Calculated properties

Task: estimate the r2SCAN+U result for Sr7Mn4O12 in P21/c.
Answer: elastic constant C46 2.9 GPa

Task: estimate the r2SCAN+rVV10 result for monoclinic CH8BLiN2O in #15.
Answer: elastic constant C11 43.3 GPa, elastic constant C12 7.9 GPa, elastic constant C13 13.0 GPa, elastic constant C22 23.2 GPa, elastic constant C23 10.7 GPa and elastic constant C33 17.0 GPa

Task: estimate the r²SCAN result for Sc6AuAl5 in Cmmm.
Answer: elastic constant C44 81.5 GPa, elastic constant C55 85.0 GPa and elastic constant C66 17.4 GPa

Task: estimate the r²SCAN result for cubic HoBe13 in #226.
Answer: elastic constant C11 311 GPa, elastic constant C12 17.0 GPa and elastic constant C44 125 GPa

Q: What does r²SCAN give for orthorhombic MgZnZrO4 in #74?
A: The elastic constant C11 is 226 GPa, the elastic constant C12 is 80.9 GPa, the elastic constant C13 is 113 GPa, the elastic constant C22 is 336 GPa, the elastic constant C23 is 117 GPa and the elastic constant C33 is 210 GPa.

Q: What does r²SCAN give for orthorhombic ZnCrTiS4 in #74?
A: The elastic constant C44 is 46.3 GPa, the elastic constant C55 is 43.8 GPa and the elastic constant C66 is 29.8 GPa.

Q: What does r²SCAN give for orthorhombic Ba2PdPt2 in #71?
A: The elastic constant C11 is 127 GPa, the elastic constant C12 is 68.9 GPa, the elastic constant C13 is 42.0 GPa, the elastic constant C22 is 135 GPa, the elastic constant C23 is 47.5 GPa and the elastic constant C33 is 100 GPa.

Task: estimate the r²SCAN result for LaCoNiAs2 in P4/nmm.
Answer: elastic constant C11 218 GPa, elastic constant C12 76.4 GPa, elastic constant C13 92.5 GPa, elastic constant C33 213 GPa, elastic constant C44 74.7 GPa and elastic constant C66 48.3 GPa